Calculated properties

Within r²SCAN, Ga6Y (space group P4/nbm) is found to have a maximum zone-center phonon frequency without the nonanalytic correction of 263 cm⁻¹ and a frequency of the lowest-lying optical mode of -20 cm⁻¹.
Ti7MnSr6Ba2O24 (space group Cmm2) was studied in r2SCAN+U, where its maximum zone-center phonon frequency without the nonanalytic correction equals 824 cm⁻¹, its strength of the most intense infrared absorption line normalised to the summed strength of all lines equals 23 %, its IR intensity of the strongest mode equals 18848 km/mol per formula unit and its volume-normalised total infrared band strength equals 167.32 km/mol per Å³.